First-principles data

formula, space group, method, result
Au2MgScZn2, #164, r²SCAN, minimum Au–Zn interatomic distance 2.56 Å; minimum Mg–Zn interatomic distance 2.95 Å; minimum Sc–Au interatomic distance 2.99 Å
K2O2Sn, #19, r²SCAN, minimum Sn–O interatomic distance 2.00 Å; minimum K–O interatomic distance 2.66 Å
Al5CoFe4, #123, r²SCAN, minimum Co–Al interatomic distance 2.44 Å; minimum Fe–Al interatomic distance 2.56 Å
CsZr2(AsO4)3, R-3c, r²SCAN, minimum As–O interatomic distance 1.68 Å; minimum Zr–O interatomic distance 2.07 Å; minimum Cs–O interatomic distance 3.15 Å
O9P2V2Zn, #62, r²SCAN+U, minimum P–O interatomic distance 1.48 Å; minimum V–O interatomic distance 1.92 Å; minimum Zn–O interatomic distance 2.05 Å
Gd3LuO16V4, #21, r²SCAN, minimum V–O interatomic distance 1.71 Å; minimum Lu–O interatomic distance 2.27 Å; minimum Gd–O interatomic distance 2.31 Å
K2Ni2NpS4, C2/m, r²SCAN, minimum Ni–S interatomic distance 2.31 Å; minimum Np–S interatomic distance 2.70 Å; minimum K–S interatomic distance 3.20 Å
As3Y4, #166, r²SCAN+rVV10, minimum Y–As interatomic distance 2.83 Å
Ag2Se, #63, r²SCAN, minimum Ag–Se interatomic distance 2.52 Å
Ru2FeGa, Fm-3m, r²SCAN, minimum Ru–Fe interatomic distance 2.58 Å; minimum Ru–Ga interatomic distance 2.58 Å
Ag2Mg5Ni, #55, r²SCAN, minimum Mg–Ni interatomic distance 2.62 Å; minimum Mg–Ag interatomic distance 2.82 Å
AgAlLa2Se5, #36, r²SCAN+rVV10, minimum Al–Se interatomic distance 2.38 Å; minimum Ag–Se interatomic distance 2.63 Å; minimum La–Se interatomic distance 2.94 Å
Na2Se4SrTh, #10, r²SCAN+rVV10, minimum Th–Se interatomic distance 2.88 Å; minimum Na–Se interatomic distance 2.97 Å; minimum Sr–Se interatomic distance 3.06 Å
As2Hg3O8, #14, r²SCAN, minimum As–O interatomic distance 1.66 Å; minimum Hg–O interatomic distance 2.06 Å
InSbV6, #200, r²SCAN, shortest V–V bond length 2.49 Å; minimum V–Sb interatomic distance 2.80 Å; minimum V–In interatomic distance 2.81 Å
N2OZr2, #1, r²SCAN, minimum Zr–N interatomic distance 2.08 Å; minimum Zr–O interatomic distance 2.11 Å
NH4Te2·NH3, #1, r²SCAN+rVV10, minimum N–H interatomic distance 1.02 Å; minimum H–Te interatomic distance 2.78 Å; shortest Te–Te bond length 2.81 Å
2H-S2Sn, #164, r²SCAN+rVV10, minimum Sn–S interatomic distance 2.57 Å
BiO3Rb3, #198, r²SCAN, minimum Bi–O interatomic distance 2.06 Å; minimum Rb–O interatomic distance 2.75 Å
BrFPu, #129, r²SCAN, minimum Pu–F interatomic distance 2.56 Å; minimum Pu–Br interatomic distance 3.15 Å
F6MgNiPb, #163, r²SCAN+U, minimum Mg–F interatomic distance 1.99 Å; minimum Ni–F interatomic distance 2.01 Å; minimum Pb–F interatomic distance 2.47 Å
N6Na3NpZr2, #12, r²SCAN, minimum Np–N interatomic distance 2.11 Å; minimum Zr–N interatomic distance 2.23 Å; minimum Na–N interatomic distance 2.56 Å
Au4Cu2Pd3, #12, r²SCAN, minimum Cu–Au interatomic distance 2.67 Å; minimum Pd–Cu interatomic distance 2.71 Å; minimum Pd–Au interatomic distance 2.73 Å
K2PbPaS4, P2/m, r²SCAN+rVV10, minimum Pa–S interatomic distance 2.71 Å; minimum Pb–S interatomic distance 2.96 Å; minimum K–S interatomic distance 3.11 Å